DFT results

crystal & space group & method & remark & result \\
\hline
Nb$_6$Co$_{16}$Si$_7$ G phase & - & r²SCAN & - & isochoric heat capacity C$_V$ at T = 50 K 81 J/(mol K); isochoric heat capacity C$_V$ at T = 100 K 307 J/(mol K); isochoric heat capacity C$_V$ at T = 200 K 548 J/(mol K); isochoric heat capacity C$_V$ at T = 298 K 632 J/(mol K); isochoric heat capacity C$_V$ at T = 600 K 699 J/(mol K); isochoric heat capacity C$_V$ at T = 1000 K 713 J/(mol K) \\
Al$_{0.67}$Zr$_{0.27}$Nb$_{0.06}$O$_{1.695}$ glass & - & r²SCAN+rVV10 & a learned potential made the glass & vibrational entropy (300 K) 1.80 k_B per atom; zero-point energy 83.1 meV atom⁻¹ \\
cubic perovskite BaNbO$_3$ & Pm$\bar{3}$m, #221 & GGA-PBEsol & - & lowest zone-centre optic mode frequency (negative when imaginary) 133.3 cm⁻¹; isotropically averaged linear thermal expansion coefficient (TEC) at 300 K 6.805 ×10⁻⁶ K⁻¹; mean Gruneisen parameter ⟨γ⟩ (300 K) 1.531; C$_p$(300 K) 103.20 J/(mol K); entropy at 298.15 K 109.70 J/(mol K) \\
As1 Co1 Mo1 & Pnma, #62 & r²SCAN & - & energy above the convex hull 94 meV atom⁻¹; cohesive energy (E$_{coh}$) 4.53 eV/atom; electronic DOS g(E$_F$) 0.27 per eV per atom; Sommerfeld parameter γ from the bare DOS at E$_F$ 1.92 mJ/(mol K²); D$_{calc}$ 9.58 g cm⁻³ \\
Ir1 Pt2 & P$\bar{3}$m1, #164 & r²SCAN & - & lowest zone-centre optic mode frequency (negative when imaginary) 80.82 cm⁻¹; isotropically averaged linear thermal expansion coefficient (TEC) at 300 K 8.317 ×10⁻⁶ K⁻¹; linear thermal expansion coefficient perpendicular to the c axis at 300 K 8.206 ×10⁻⁶ K⁻¹; α$_c$ at 300 K 8.538 ×10⁻⁶ K⁻¹; mean Gruneisen parameter ⟨γ⟩ (300 K) 2.729; C$_p$(300 K) 76.92 J/(mol K) \\
Ni4 Pd3 W1 & I4/mmm, #139 & r²SCAN & - & energy above the convex hull 102 meV atom⁻¹; cohesive energy (E$_{coh}$) 4.83 eV/atom; electronic DOS g(E$_F$) 0.67 per eV per atom; Sommerfeld parameter γ from the bare DOS at E$_F$ 12.64 mJ/(mol K²); D$_{calc}$ 12.02 g cm⁻³; SOC-corrected formation energy 0.034 eV/atom \\
Al2 Co2 Y1 & I4/mmm, #139 & r²SCAN & - & energy above the convex hull 110 meV atom⁻¹; cohesive energy (E$_{coh}$) 4.49 eV/atom; electronic DOS g(E$_F$) 0.68 per eV per atom; Sommerfeld parameter γ from the bare DOS at E$_F$ 8.00 mJ/(mol K²); D$_{calc}$ 5.36 g cm⁻³ \\
Cu3 Si1 Sr2 & Pmm2, #25 & r²SCAN & - & energy above the convex hull 79 meV atom⁻¹; cohesive energy (E$_{coh}$) 3.49 eV/atom; electronic DOS g(E$_F$) 0.59 per eV per atom; Sommerfeld parameter γ from the bare DOS at E$_F$ 8.34 mJ/(mol K²); D$_{calc}$ 4.84 g cm⁻³ \\